First-principles data

r2SCAN + SOC gives Ni3Pt2 (I4/mmm) a magnetic anisotropy energy of 0.22 meV per magnetic atom, a magnetic hardness parameter of 2.64, a bound on the energy product of 61 kJ/m³ and a spin magnetisation of 0.55 T.
r2SCAN + SOC gives Ag2Cr2PS6 (C2/m) a magnetic anisotropy energy of 0.010 meV per magnetic atom.